| crystal | symmetry | functional | result |
|---|---|---|---|
| AgYSrSe3 | #63 | PET-OMAD-S (machine-learned potential) | volume of the conventional unit cell (Z = 4) 590.2 Å³ |
| Al8Ir | #139 | GGA-PBEsol | cell volume (Z = 2) 275.8 Å³; volume per atom 15.32 Å³ |
| Ti5Mn4Ir | P4/mmm | r²SCAN | volume of the unit cell (Z = 1) 137.6 Å³ |
| GaRuMg | #47 | GGA-PBEsol | unit cell volume (3 atoms) 53.80 Å³ |